Simulation summary

With PET-OMAD-S (machine-learned potential), we obtain for Mg4Si3GeP2As6 (P1) a unit cell volume of 367.2 Å³, a number of formula units Z of 1 and a volume per atom of 22.95 Å³. Calculations on KRbLaYTe4 (No. 10) with hybrid DFT (HSE06) yield a unit cell volume of 308.9 Å³, a number of formula units Z of 1 and a volume per atom of 38.61 Å³.